Computed values

crystal & space group & method & result \\
\hline
diamond cubic Si & Fd-3m & PBE & cell volume V (8 atoms) 163.5 Å³; volume per atom 20.44 Å³ \\
AgCuCd$_2$ & P4/mmm, no. 123 & PBE & conventional cell volume 71.78 Å³; number of atoms in the cell 4 \\
Zr$_3$O & R$\bar{3}$c, no. 167 & PBE & conventional cell volume (hexagonal axes) 435.4 Å³; number of formula units Z 6; volume per atom 18.14 Å³ \\
IrTe$_2$I & P2$_1$/c, no. 14 & r2SCAN+D4 & unit cell volume 456.6 Å³; number of atoms in the cell 16 \\
C$_{12}$H$_6$F$_2$N$_2$O$_4$Zn & Fdd2, no. 43 & r2SCAN+rVV10 & unit cell volume 2287 Å³; number of formula units Z 8; volume per atom 10.59 Å³ \\
VSb2 & I4/mcm & LDA & cell volume V (12 atoms) 232.0 Å³ \\
Bi$_2$MgSe$_4$ & R$\bar{3}$m, no. 166 & r2SCAN+rVV10 & cell volume V (hexagonal axes) 560.1 Å³; number of formula units Z 3 \\
BaMn$_2$As$_2$ & I4/mmm, no. 139 & PBEsol & conventional cell volume (10 atoms) 208.8 Å³ \\
Bi$_2$ClF$_5$ & Immm, no. 71 & r2SCAN+rVV10 & cell volume V (Z = 2) 250.2 Å³; volume per atom 15.64 Å³ \\
CdSnS2 & P-6m2 & rev-vdW-DF2 & volume of the conventional unit cell 247.3 Å³; number of formula units Z 2 \\
La$_2$O$_2$(SO$_4$) & C2/c, no. 15 & r²SCAN & unit cell volume (36 atoms) 495.7 Å³; volume per atom 13.77 Å³ \\
Al$_5$AsP$_4$ & I$\bar{4}$, no. 82 & HSE06 & volume of the unit cell (20 atoms) 419.6 Å³ \\